{"compound": "Cr3Pd12Ag", "space_group": "P4/mmm", "method": "r²SCAN", "states at the Fermi level [per eV per atom]": 1.36}
{"compound": "monoclinic Ba₂TeO₅", "space_group": "C2", "method": "r²SCAN shifted to the HSE06 gap", "onset of direct absorption at 1 per μm [eV]": 4.85, "theoretical onset above band gap [eV]": 0.73, "onset of direct absorption at 10 per μm [eV]": 5.52, "direct absorption at 589 nm [per μm]": 0.00, "efficiency of an ideal solar cell 0.5 μm thick by direct absorption [%]": 0.0}
{"compound": "amorphous Hf62Mg23Zr15 oxide", "method": "r²SCAN+rVV10", "remark": "a learned potential made the glass", "density [g/cm³]": 7.925, "Young's modulus [GPa]": 147, "mean coordination of the cations": 6.16, "mean bond length [Å]": 2.096, "formation energy [eV/atom]": -3.59}
{"compound": "MnFe4", "space_group": "I4/m", "method": "r²SCAN", "volume [Å³/atom]": 12.4}
{"compound": "monoclinic C₁₂H₈CdI₂N₂", "space_group": "C2/c", "method": "r²SCAN+rVV10", "mean Bader basin volume (N) [Å³]": 14.0, "mean Bader basin volume (H) [Å³]": 6.7, "mean Bader basin volume (Cd) [Å³]": 17.7, "mean Bader basin volume (C) [Å³]": 10.1, "mean Bader basin volume (I) [Å³]": 50.3}
{"compound": "Cs4CdZnSn2", "space_group": "C2/m", "method": "optB86b-vdW", "mean electron mass [m_e]": 0.49}
{"compound": "orthorhombic Co₂LaSi", "space_group": "Cmcm", "method": "r²SCAN", "log moment slope with log volume": 2.01, "hydrostatic bulk modulus [GPa]": 103}
{"compound": "Ti3Au on Ge(111)", "method": "r²SCAN", "interface energy [J/m²]": -0.06}
{"compound": "Nb4Mo8IrRh3", "space_group": "Cm", "system": "+1.5% biaxial strain in the (001) plane", "method": "r²SCAN", "density of states within about 0.4 eV of the Fermi level [states/eV per atom]": 1.043, "energy relative to the unstrained cell [meV/atom]": 11.18, "mean in-plane stress, positive in tension [GPa]": 7.332}
{"compound": "orthorhombic Pt₃HfSc₂", "space_group": "Immm", "method": "r²SCAN", "mean Bader charge (Sc) [e]": 1.68, "mean Bader charge (Hf) [e]": 1.85, "mean Bader charge (Pt) [e]": -1.74}
{"compound": "IrSb2O5", "space_group": "Pmmn", "method": "r²SCAN+rVV10", "density [g/cm³]": 8.40, "energy above competing phases [meV/atom]": 237, "cohesive energy [eV/atom]": 4.56, "states at Fermi level [per eV per atom]": 0.28}
{"compound": "tetragonal Rh₂LaB₂C", "space_group": "I4/mmm", "method": "r²SCAN", "highest phonon frequency [cm-1]": 1221, "mean phonon frequency [cm-1]": 343, "Debye temperature of the mean phonon frequency [K]": 658, "widest phonon gap [cm-1]": 364, "zero point energy [meV/atom]": 63.8, "isochoric specific heat at 298 K [J/(g K)]": 0.310}
{"compound": "tetragonal AgMg₈", "space_group": "I4/mmm", "method": "r²SCAN", "permittivity at 633 nm (ε1)": -32, "permittivity at 633 nm (ε2)": 11}
{"compound": "rhombohedral Co₆Nb₂Ta₅", "space_group": "R-3m", "method": "r²SCAN", "volume [Å³/atom]": 14.2}
{"compound": "rhombohedral Sc₈C₃P₄", "space_group": "R-3m", "method": "r²SCAN", "remark": "the magnetic order is undecided", "net moment [μB/atom]": 0.07}
{"compound": "CuPt-ordered GaAs₀.₅P₀.₅", "system": "P_As defect, growth conditions most conducive to defect formation", "method": "r²SCAN with HSE06 band edges", "formation energy with Fermi level at valence band top (charge 0) [eV]": 0.12}
{"compound": "double perovskite CoFeLa₂O₆", "space_group": "R-3", "method": "GGA-PBEsol", "remark": "doubtful: the gap is so narrow that the bands may be crossed or inverted", "theoretical band gap [eV]": 0.12}
{"compound": "CrFe6Ge", "space_group": "P4/mmm", "system": "(101) surface, ending in half a plane of Fe over CrGe", "method": "r²SCAN", "work function [eV]": 4.30}
{"compound": "trigonal Ga₂Ni₂Si", "space_group": "P-3m1", "method": "r²SCAN", "colour CIELAB (L*)": 75, "colour CIELAB (a*)": 1, "colour CIELAB (b*)": 3, "colour CIELAB (C*)": 3}
{"compound": "orthorhombic FeZrP₃O₁₂", "space_group": "Pna2₁", "method": "r²SCAN+U", "mean electron mass [m_e]": 47.00}
{"compound": "AuPd in contact with a-Al₂O₃", "method": "r²SCAN", "remark": "a learned potential made the glass", "work function of the parted electrode [eV]": 5.11, "unrelaxed work of separation [J/m²]": 0.760}
{"compound": "hexagonal SnAuCe", "space_group": "P6₃mc", "method": "r²SCAN", "net moment [μB/atom]": 0.00}
{"compound": "orthorhombic RhMg₂Sc₃", "space_group": "Cmmm", "method": "r²SCAN", "plasma frequency [eV]": 2.62, "rms Fermi velocity [×10⁵ m/s]": 3.01, "resistivity times mean free path [×10⁻¹⁶ Ω m²]": 23.6, "lowest plasma frequency [eV]": 2.32, "highest plasma frequency [eV]": 2.79, "resistivity times mean free path along best axis [×10⁻¹⁶ Ω m²]": 20.6}
{"compound": "monoclinic Ga₂Te₂S", "space_group": "Cc", "system": "evaluated at temperature T = 300 K", "method": "r²SCAN+rVV10", "median free path (heat carriers) [nm]": 69, "median speed (heat carriers) [km/s]": 1.7, "median lifetime (heat carriers) [ps]": 36}